First-principles data

- SrAg₃S₃ (R3̄, No. 148): r²SCAN density of states at the Fermi level 0.72 per eV per atom
- Ba2SiAsP (Pmmn): r2SCAN+rVV10 density of states at the Fermi level 0.22 per eV per atom